Calculated properties

r²SCAN gives CuMnGeS<sub>4</sub> [Imma] a net moment per formula unit of 3.45 μB. r²SCAN gives Li<sub>2</sub>AcSn [Fm-3m] a net moment per formula unit of 0.00 μB. r²SCAN predicts that MnRuCu<sub>3</sub>As [P3m1] has a total spin moment of 4.30 μB per formula unit. GGA-PBE predicts that BaSn<sub>3</sub> [P6<sub>3</sub>/mmc] has a total spin moment of 0.00 μB/formula unit.